DFT results

At the r2SCAN+rVV10 level, Na2UTi2Te6 (space group C2/m) shows a total magnetic moment per formula unit of 4.00 μB.

At the WC level, MnNbP2 (space group P-3m1) (remark: another spin order may be lower) shows a total magnetic moment per formula unit of 2.04 μB.

At the r²SCAN level, MgNi4As2 (space group P42/mnm) shows a total magnetic moment per formula unit of 0.00 μB.

According to r²SCAN, Co2PdS4 (space group Fd-3m) has a total magnetic moment per formula unit of 0.00 μB.

According to r²SCAN, UNi2Be3 (space group P6/mmm) (remark: the magnetic order is undecided) has a total magnetic moment per formula unit of 2.66 μB.

At the r²SCAN level, LiRuF6 (space group P312) (remark: another spin order may be lower) shows a total magnetic moment per formula unit of 3.00 μB.

At the r²SCAN level, HfTa3N6 (space group P21/m) shows a total magnetic moment per formula unit of 0.00 μB.

According to r2SCAN+rVV10, Be6Al4Si8C11N4 (space group Cm) has a total magnetic moment per formula unit of 0.00 μB.

According to r²SCAN, MgCu6Zn5 (space group P3m1) has a total magnetic moment per formula unit of 0.00 μB.

According to r2SCAN+rVV10, Y6PdTe2 (space group Pnma) (remark: the magnetic order is undecided) has a total magnetic moment per formula unit of 0.27 μB.

At the GGA-PBE level, CrAsO4 (space group P21/c) shows a total magnetic moment per formula unit of 0.00 μB.

At the r²SCAN level, V16Se15Cl (space group Fmm2) shows a total magnetic moment per formula unit of 0.00 μB.

According to r2SCAN+U, CoF2 (space group Fm-3m) has a total magnetic moment per formula unit of 0.00 μB.

At the r²SCAN level, Ce5Si3 (space group I4/mcm) shows a total magnetic moment per formula unit of 6.9 μB.

At the r2SCAN+rVV10 level, Mo2Te3Se (space group P3m1) shows a total magnetic moment per formula unit of 0.00 μB.

According to r2SCAN+rVV10, LiRh2Sb (space group Fm-3m) has a total magnetic moment per formula unit of 0.00 μB.

According to r2SCAN+rVV10, SnGeP4N8 (space group Pc) has a total magnetic moment per formula unit of 0.00 μB.

According to r²SCAN, GeIr2O7 (space group C2/c) has a total magnetic moment per formula unit of 0.00 μB.

According to GGA-PBEsol, Bi2O3 (space group P31c) has a total magnetic moment per formula unit of 0.00 μB.

At the r2SCAN+rVV10 level, alpha-quartz GeO2 (space group P3121) shows a total magnetic moment per formula unit of 0.00 μB.

According to HSE, CsTl4InAl4Ge5O20 (space group P-4) has a total magnetic moment per formula unit of 0.00 μB.

At the r2SCAN+rVV10 level, RbTlSe2 (space group R-3m) shows a total magnetic moment per formula unit of 0.00 μB.

According to PBE+U, LiNi2P2O8 (space group P21/c) (remark: another spin order may be lower) has a total magnetic moment per formula unit of 3.00 μB.

According to r²SCAN, CsAu (space group Pnma) has a total magnetic moment per formula unit of 0.00 μB.